DFT results

nowackiite (Cu₆Zn₃As₄S₁₂) was studied in r2SCAN, where its temperature coefficient of the band gap at room temperature equals -0.37 meV/K, its zero-point renormalization of the band gap equals -84 meV, its ΔE_g at room temperature relative to the static-lattice gap equals -151 meV, its thermal shift of the energy gap on going from 0 to 300 K equals -67 meV and its average electronic dielectric constant equals 9.60.
IrSb3 [Im-3] was studied in r2SCAN, where its temperature coefficient of the band gap at room temperature equals -0.26 meV/K, its zero-point renormalization of the band gap equals -34 meV, its ΔE_g at room temperature relative to the static-lattice gap equals -90 meV, its thermal shift of the energy gap on going from 0 to 300 K equals -56 meV and its average electronic dielectric constant equals 19.50.
CuCd₂GaSe₄ [I-42m, tetragonal] was studied in r2SCAN, where its fixed-lattice el-ph contribution to dE_g/dT at room temperature equals -0.12 meV/K, its constant-volume zero-point band-gap renormalisation equals -34 meV and its vibrational correction to the static bandgap at room temperature without lattice expansion equals -58 meV.
Within r2SCAN, alpha-magnesium nitride is found to have a fixed-lattice el-ph contribution to dE_g/dT at room temperature of -0.35 meV/K, a constant-volume zero-point band-gap renormalisation of -282 meV and a vibrational correction to the static bandgap at room temperature without lattice expansion of -332 meV.
Within r2SCAN, chalcopyrite cadmium tin phosphide is found to have a fixed-lattice el-ph contribution to dE_g/dT at room temperature of -0.21 meV/K, a constant-volume zero-point band-gap renormalisation of -38 meV and a vibrational correction to the static bandgap at room temperature without lattice expansion of -81 meV.
Within r2SCAN, scheelite-type yttrium orthovanadate is found to have a fixed-lattice el-ph contribution to dE_g/dT at room temperature of -0.75 meV/K, a constant-volume zero-point band-gap renormalisation of -610 meV and a vibrational correction to the static bandgap at room temperature without lattice expansion of -722 meV.
Within r2SCAN, ZnAl₂GeN₄ [I-42m, tetragonal] is found to have a dE_g/dT due to thermal expansion at room temperature of -0.08 meV/K, a zero-point lattice expansion (ZPLE) contribution to the band gap ZPR of -56 meV and a band gap shift at room temperature due to zero-point and thermal lattice expansion of -65 meV.
YCuOSe [P4/nmm, tetragonal] was studied in r2SCAN, where its dE_g/dT due to thermal expansion at room temperature equals -0.29 meV/K, its zero-point lattice expansion (ZPLE) contribution to the band gap ZPR equals -35 meV and its band gap shift at room temperature due to zero-point and thermal lattice expansion equals -101 meV.
GaAl₂As₃ [Cc, monoclinic] was studied in r2SCAN, where its fixed-lattice el-ph contribution to dE_g/dT at room temperature equals -0.38 meV/K, its constant-volume zero-point band-gap renormalisation equals -68 meV and its vibrational correction to the static bandgap at room temperature without lattice expansion equals -145 meV.
ordered Sc₀.₁₂₅Al₀.₈₇₅N [Cm, monoclinic] was studied in r2SCAN, where its dE_g/dT due to thermal expansion at room temperature equals -0.08 meV/K, its zero-point lattice expansion (ZPLE) contribution to the band gap ZPR equals -65 meV and its band gap shift at room temperature due to zero-point and thermal lattice expansion equals -74 meV.
Within r2SCAN, FeSi-type ruthenium monosilicide [P2₁3, cubic] is found to have a fixed-lattice el-ph contribution to dE_g/dT at room temperature of -0.24 meV/K, a constant-volume zero-point band-gap renormalisation of -70 meV and a vibrational correction to the static bandgap at room temperature without lattice expansion of -116 meV.
chalcopyrite copper aluminum diselenide was studied in r2SCAN, where its dE_g/dT due to thermal expansion at room temperature equals -0.12 meV/K, its zero-point lattice expansion (ZPLE) contribution to the band gap ZPR equals -28 meV and its band gap shift at room temperature due to zero-point and thermal lattice expansion equals -49 meV.